Simulation summary

Task: estimate the r2SCAN result for monoclinic TlFeVSe3 [P2_1/m].
Answer: total magnetic moment 0.00 μB/formula unit

Task: estimate the r2SCAN result for hexagonal TaIrBe [P-62m].
Answer: total magnetic moment 0.00 μB/formula unit

Task: estimate the r2SCAN result for cubic MgRh3H [Pm-3m].
Answer: total magnetic moment 0.00 μB/formula unit

Q: What does r2SCAN give for triclinic La3V5SiO14 [P1] (remark: another spin order may be lower)?
A: The total magnetic moment is 10.01 μB/formula unit.

Task: estimate the rVV10 result for trigonal BiGeTe3 [P-31m].
Answer: total magnetic moment 0.00 μB/formula unit

Q: What does PBEsol+U give for tetragonal K2CuO2 [I4/mmm] (remark: another spin order may be lower)?
A: The total magnetic moment is 1.0 μB/formula unit.

Q: What does WC give for tetragonal Ti2Nb2AgCu5 [P4mm]?
A: The total magnetic moment is 0.49 μB/formula unit.

Task: estimate the HSE06 result for orthorhombic ZnIn2SnO6 [Ibca].
Answer: total magnetic moment 0.00 μB/formula unit

Task: estimate the r2SCAN+rVV10 result for monoclinic La12Bi3PdSe8 [C2/m].
Answer: total magnetic moment 0.00 μB/formula unit

Task: estimate the r2SCAN result for Th3TlN [Pm-3m].
Answer: total magnetic moment 0.00 μB/formula unit

Q: What does r2SCAN+rVV10 give for orthorhombic Te2SO3 [Pmn2_1]?
A: The total magnetic moment is 0.00 μB/formula unit.

Q: What does LDA give for trigonal NbReS3Se [P3m1]?
A: The total magnetic moment is 0.00 μB/formula unit.

Q: What does r2SCAN+rVV10 give for orthorhombic In2TeS [Pmn2_1]?
A: The total magnetic moment is 0.00 μB/formula unit.

Task: estimate the r2SCAN result for tetragonal Ta4Re3Pd [P4/mmm].
Answer: total magnetic moment 0.00 μB/formula unit

Task: estimate the r2SCAN result for orthorhombic Cs2CdSn [Cmcm].
Answer: total magnetic moment 0.00 μB/formula unit

Q: What does r2SCAN+rVV10 give for orthorhombic MnSnSb2O8 [Cmmm] (remark: not the ground state)?
A: The total magnetic moment is 4.9 μB/formula unit.